DFT (PBEsol) gives boron nitride (BN) in F-43m a unit cell volume of 46.94 Å³ and a number of formula units Z of 4. hybrid DFT (HSE06) predicts that Al(CO<sub>3</sub>)F in P-62c has a unit cell volume of 150.4 Å³, a number of formula units Z of 2 and a volume per atom of 12.53 Å³. r2SCAN+rVV10 gives Mg2SeS in P-4m2 a unit cell volume of 96.88 Å³ and a number of atoms in the cell of 4. MACE-MPA-0 (machine-learned potential) gives Ba<sub>3</sub>GeS<sub>4</sub> in P4/mmm a unit cell volume of 248.4 Å³ and a number of atoms in the cell of 8. DFT (r2SCAN) predicts that Ba2Fe2OSe2F2 in I4/mmm has a unit cell volume (Z = 2) of 343.7 Å³. r2SCANh gives RbNaHfO<sub>3</sub> in Cmcm a unit cell volume (Z = 4) of 418.6 Å³. PET-OMAD-S (machine-learned potential) gives alpha-tin a unit cell volume (8 atoms) of 278.3 Å³. DFT (PBE) predicts that In3GaO6 in R3 has a unit cell volume (hexagonal axes) of 372.3 Å³ and a number of formula units Z of 3. PET-OMat-S (machine-learned potential) predicts that BaLi<sub>4</sub>Bi<sub>2</sub> in R-3m has a unit cell volume (hexagonal axes, 21 atoms) of 555.2 Å³. r2SCAN+D3(BJ)-ATM predicts that potassium hexafluoroaurate (KAuF<sub>6</sub>) in R-3 has a unit cell volume (hexagonal axes) of 343.4 Å³ and a number of formula units Z of 3. r2SCAN+D3(BJ) gives NbPtS<sub>2</sub>TeSe in P1 a unit cell volume of 131.5 Å³, a number of formula units Z of 1 and a volume per atom of 21.92 Å³. MACE-MPA-0+D3(BJ) (machine-learned potential) gives PbHgBr<sub>2</sub>I<sub>2</sub> in C2/m a unit cell volume (12 atoms) of 424.8 Å³. hybrid DFT (HSE06) gives Ca<sub>3</sub>NbO<sub>5</sub> in P2<sub>1</sub>/c a unit cell volume of 943.2 Å³ and a number of atoms in the cell of 72. DFT (r2SCAN) gives ScTi4N5 in R-3m a unit cell volume (hexagonal axes) of 293.7 Å³ and a number of atoms in the cell of 30. r2SCAN+rVV10 gives Na2H2S3O10F2 in P1 a unit cell volume (19 atoms) of 248.1 Å³. DFT (PBEsol) gives Sc<sub>2</sub>HfIr<sub>3</sub> in P4/mmm a unit cell volume (6 atoms) of 99.34 Å³. DFT (PBEsol) predicts that SrCaHf<sub>2</sub>O<sub>6</sub> in Fm-3m has a unit cell volume of 543.1 Å³ and a number of formula units Z of 4. SCAN+rVV10 predicts that KIn<sub>3</sub>Sb<sub>2</sub>Te<sub>2</sub> in P-4m2 has a unit cell volume of 310.9 Å³, a number of atoms in the cell of 8 and a volume per atom of 38.87 Å³. PBE+D3 predicts that MgHgZn3S5 in R3m (remark: doubtful: the cell isn't fully relaxed) has a unit cell volume (hexagonal axes) of 642.4 Å³ and a number of formula units Z of 3. DFT (r2SCAN) predicts that PdBe<sub>4</sub>Al in F-43m has a unit cell volume of 236.9 Å³ and a number of formula units Z of 4. DFT (r2SCAN) predicts that CaZn<sub>2</sub>F<sub>6</sub> in P-31m has a unit cell volume of 116.5 Å³, a number of atoms in the cell of 9 and a volume per atom of 12.95 Å³. DFT (r2SCAN) predicts that BaTa3Zn5 in I4/mmm has a unit cell volume of 716.8 Å³ and a number of atoms in the cell of 36. SevenNet-l3i5 (machine-learned potential) predicts that NaSrIrH<sub>6</sub> in F-43m has a unit cell volume (36 atoms) of 424.9 Å³. PET-MAD-S 1.6 (machine-learned potential) gives MoRu<sub>3</sub> in P-6m2 a unit cell volume of 56.20 Å³ and a number of formula units Z of 1. DFT (PBEsol) gives nickeline (NiAs) in P63/mmc a unit cell volume (4 atoms) of 55.54 Å³. TPSS gives SnCu in P6/mmm a unit cell volume (6 atoms) of 114.7 Å³ and a volume per atom of 19.12 Å³. r2SCAN+U gives CsTlW<sub>2</sub>O<sub>8</sub> in P-3 a unit cell volume (Z = 1) of 240.6 Å³. MACE-MPA-0 (machine-learned potential) gives Cs<sub>2</sub>LiAgBr<sub>2</sub>Cl<sub>2</sub> in Pmm2 a unit cell volume of 274.6 Å³ and a number of atoms in the cell of 8. rev-vdW-DF2 predicts that wurtzite tin carbide has a unit cell volume of 64.94 Å³, a number of atoms in the cell of 4 and a volume per atom of 16.24 Å³. r2SCAN+U predicts that rubidium tetrafluoroferrate(III) (RbFeF<sub>4</sub>) in P-62m has a unit cell volume (Z = 3) of 293.2 Å³ and a volume per atom of 16.29 Å³. DFT (PBEsol) predicts that bismuth oxyselenide (Bi<sub>2</sub>O<sub>2</sub>Se) in I4/mmm has a unit cell volume of 182.3 Å³, a number of formula units Z of 2 and a volume per atom of 18.23 Å³. BLYP predicts that orthorhombic Ni<sub>4</sub>B<sub>3</sub> has a unit cell volume of 246.4 Å³, a number of formula units Z of 4 and a volume per atom of 8.800 Å³.